[r²SCAN+U] monoclinic Ba2 Fe2 O13 Ti4 (space group C2/m, monoclinic): phonon entropy S_ph(50 K) = 27 J/(mol K), phonon entropy S_ph(100 K) = 97 J/(mol K), phonon entropy S_ph(200 K) = 265 J/(mol K), phonon entropy S_ph(298 K) = 410 J/(mol K), phonon entropy S_ph(600 K) = 727 J/(mol K), phonon entropy S_ph(1000 K) = 981 J/(mol K)
[r2SCAN meta-GGA] orthorhombic Fe1 Ge1 O1 S1 (space group Pca2₁, orthorhombic): phonon entropy S_ph(50 K) = 14.4 J/(mol K), phonon entropy S_ph(100 K) = 40.0 J/(mol K), phonon entropy S_ph(200 K) = 84.8 J/(mol K), phonon entropy S_ph(298 K) = 118.0 J/(mol K), phonon entropy S_ph(600 K) = 183.2 J/(mol K), phonon entropy S_ph(1000 K) = 232.8 J/(mol K)
[r2SCAN meta-GGA] orthorhombic Pd1 Pt1 Zr2 (space group Amm2, orthorhombic): distance to the convex hull = 0.0 meV per atom, cohesive energy = 6.24 eV per atom, electronic density of states at the Fermi level N(E_F) = 0.41 per eV per atom, unenhanced Sommerfeld coefficient γ = 3.88 mJ/(mol K²), ρ = 10.53 g cm⁻³, heat of formation with spin-orbit effects included = -0.948 eV per atom
[PBEsol+DMFT] rhombohedral Nb4 Rh1 (space group R3̄m, rhombohedral): Sommerfeld coefficient γ = 11.645 mJ/(mol K²)
[PBEsol+DMFT] tetragonal Cr2 Fe1 Ga1 N1 (space group P4/mmm, tetragonal), under biaxial strain of -1.2% in the (001) plane: Sommerfeld coefficient γ = 32.420 mJ/(mol K²)
[r2SCAN meta-GGA] monoclinic B1 S2 Se3 Th6 (space group C2/m, monoclinic): distance to the convex hull = 4 meV per atom, cohesive energy = 6.26 eV per atom, electronic density of states at the Fermi level N(E_F) = 0.68 per eV per atom, unenhanced Sommerfeld coefficient γ = 19.1 mJ/(mol K²), ρ = 9.50 g cm⁻³, heat of formation with spin-orbit effects included = -1.643 eV per atom
[r2SCAN meta-GGA] tetragonal As4 Pd3 Sr2 Ti1 (space group P4̄m2, tetragonal): distance to the convex hull = 57 meV per atom, cohesive energy = 4.12 eV per atom, electronic density of states at the Fermi level N(E_F) = 0.35 per eV per atom, unenhanced Sommerfeld coefficient γ = 8.3 mJ/(mol K²), ρ = 6.91 g cm⁻³
[r2SCAN meta-GGA] trigonal Au4 Bi1 Ge1 La2 (space group P3̄m1, trigonal): distance to the convex hull = 87 meV per atom, cohesive energy = 4.17 eV per atom, electronic density of states at the Fermi level N(E_F) = 0.40 per eV per atom, unenhanced Sommerfeld coefficient γ = 7.60 mJ/(mol K²), ρ = 11.59 g cm⁻³, heat of formation with spin-orbit effects included = -0.703 eV per atom
[r²SCAN+rVV10] SiH glass (atomic ratio Si:H = 74:26, density 2.096 g/cm³) (remark: a learned potential made the glass): vibrational entropy (300 K) = 2.04 k_B per atom, zero-point vibrational energy = 98.0 meV per atom
[r2SCAN meta-GGA] MnPt5Ag2 (space group I4/mmm): distance to the convex hull = 52 meV per atom, cohesive energy = 4.92 eV per atom, electronic density of states at the Fermi level N(E_F) = 0.60 per eV per atom, unenhanced Sommerfeld coefficient γ = 11.20 mJ/(mol K²), ρ = 16.59 g cm⁻³, heat of formation with spin-orbit effects included = -0.226 eV per atom
[r2SCAN meta-GGA] cubic Au4 Ca1 Sn1 (space group F4̄3m, cubic): distance to the convex hull = 62 meV per atom, cohesive energy = 3.57 eV per atom, electronic density of states at the Fermi level N(E_F) = 0.20 per eV per atom, unenhanced Sommerfeld coefficient γ = 2.82 mJ/(mol K²), ρ = 12.69 g cm⁻³, heat of formation with spin-orbit effects included = -0.405 eV per atom
[PET-MAD, harmonic, at constant volume, on a structure that the potential relaxed and DFT didn't] orthorhombic As2 S2 Sr5 (space group Cmcm, orthorhombic): harmonic phonon heat capacity at 298 K calculated with a machine-learned potential = 216.0 J/(mol K)
[r2SCAN meta-GGA] Zr2MnFe (space group P4/mmm): distance to the convex hull = 138 meV per atom, cohesive energy = 4.82 eV per atom, electronic density of states at the Fermi level N(E_F) = 1.16 per eV per atom, unenhanced Sommerfeld coefficient γ = 10.92 mJ/(mol K²), ρ = 6.84 g cm⁻³
[r²SCAN+rVV10] tetragonal Cs1 K1 Po4 (space group P4/mmm, tetragonal): distance to the convex hull = 42 meV per atom, cohesive energy = 2.54 eV per atom, electronic density of states at the Fermi level N(E_F) = 0.32 per eV per atom, unenhanced Sommerfeld coefficient γ = 4.50 mJ/(mol K²), ρ = 6.32 g cm⁻³, heat of formation with spin-orbit effects included = -0.589 eV per atom
[r2SCAN meta-GGA] NiRu2Ir2 (space group C2/c): distance to the convex hull = 62 meV per atom, cohesive energy = 6.28 eV per atom, electronic density of states at the Fermi level N(E_F) = 1.05 per eV per atom, unenhanced Sommerfeld coefficient γ = 12.30 mJ/(mol K²), ρ = 16.14 g cm⁻³, heat of formation with spin-orbit effects included = 0.011 eV per atom
[r2SCAN meta-GGA] Au₇Ga₂ (Au → Pd substitution at 4 of 21 Au sites): relative volume of formation = -3.92 %, formation enthalpy = -0.194 eV/atom, E(compound) − E(competing phases) = 0.035 eV/atom